Computed values

[HSE06] In₂Se₂S [R3m]: calculated band gap = 1.60 eV
[the RPA on formation and cohesion (on r²SCAN's orbitals)] ZrTa₂N₄ [C2/m]: cohesive energy by the RPA = 7.15 eV per atom
[r²SCAN] Sc₆C₂ON₂ [C2/m]: resistivity times mean free path along worst axis = 83.4 ×10⁻¹⁶ Ω m²
[r²SCAN] Zr₂V₂SnSi [P4mm]: electrons per atom (filled shells, Zr 4d) = 3.2, band centre from the Fermi level (filled shells, Zr 4d) = -1.77 eV, electrons per atom (filled shells, V 3d) = 3.9, band centre from the Fermi level (filled shells, V 3d) = -1.52 eV, electrons per atom (filled shells, Sn 5s) = 1.3, band centre from the Fermi level (filled shells, Sn 5s) = -8.14 eV
[r²SCAN] Ba2AmTaO6 [R-3]: hole mass (in the ab plane) = 3.5 m_e, hole mass (along c) = 4.2 m_e
[r²SCAN+rVV10] NaAgPb₂Br₆ [R3]: calculated least direct gap = 3.31 eV, calculated band gap with spin-orbit coupling = 2.36 eV
[r²SCAN] Sc5Co4Pd [P4/mmm]: magnetic moment = 0.13 μB/atom
[r²SCAN] BaRuBe12 [Fm-3c]: bulk modulus = 83 GPa